Computed values

Crystal & Space group & Case & Functional & 100 × F$_{cubic}$/F$_{harmonic}$ at classical thermal displacements & % of heat-carrying phonon scattering from 4ph processes & Percentage contribution of tunneling to thermal conductivity \\
\hline
Ca3IrO6 & R-3 & at 300 K & DFT (r2SCAN) & 16 & 3 & 5 \\